Calculated properties

r2SCAN + spin-orbit coupling predicts that holes in HgZn3O4 [Pmn21] (remark: The undoped crystal's own electrons and holes change the coefficient by 10 μV/K or more up to 10¹⁹ per cm³ at 300 K, up to 10²⁰ at 600 K and up to 10²⁰ at 900 K, and the second set's often at heavier doping and lower temperature too. Those values, of which some even have their sign reversed, hang on the gap, and on giving electrons and holes the same relaxation time. r2SCAN usually makes a gap too narrow. HSE06 gives these bands a gap of 1.22 eV) has a Seebeck coefficient at 600 K and a carrier concentration of 1e+18 cm⁻³ of -104 uV/K, a Seebeck coefficient at 600 K and a carrier concentration of 1e+19 cm⁻³ of -54 uV/K, a Seebeck coefficient at 600 K and a carrier concentration of 1e+20 cm⁻³ of 261 uV/K and a Seebeck coefficient at 600 K and a carrier concentration of 1e+21 cm⁻³ of 157 uV/K.
r2SCAN + spin-orbit coupling gives hole carriers in Al$_{2}$Ca$_{4}$O$_{11}$Si$_{2}$ [C2] a Seebeck coefficient at 600 K and a carrier concentration of 1e+18 cm⁻³ of 831 uV/K, a Seebeck coefficient at 600 K and a carrier concentration of 1e+19 cm⁻³ of 632 uV/K, a Seebeck coefficient at 600 K and a carrier concentration of 1e+20 cm⁻³ of 434 uV/K and a Seebeck coefficient at 600 K and a carrier concentration of 1e+21 cm⁻³ of 232 uV/K.
r2SCAN + spin-orbit coupling gives hole carriers in clinopyroxene CaMgO$_{6}$Si$_{2}$ a Seebeck coefficient at 600 K and a carrier concentration of 1e+18 cm⁻³ of 790 uV/K, a Seebeck coefficient at 600 K and a carrier concentration of 1e+19 cm⁻³ of 592 uV/K, a Seebeck coefficient at 600 K and a carrier concentration of 1e+20 cm⁻³ of 394 uV/K and a Seebeck coefficient at 600 K and a carrier concentration of 1e+21 cm⁻³ of 201 uV/K.
HSE06 + spin-orbit coupling gives hole carriers in AlAuS$_{2}$ [P6$_{3}$/mmc] a Seebeck coefficient at 600 K and a carrier concentration of 1e+18 cm⁻³ of 724 uV/K, a Seebeck coefficient at 600 K and a carrier concentration of 1e+19 cm⁻³ of 527 uV/K, a Seebeck coefficient at 600 K and a carrier concentration of 1e+20 cm⁻³ of 332 uV/K and a Seebeck coefficient at 600 K and a carrier concentration of 1e+21 cm⁻³ of 166 uV/K.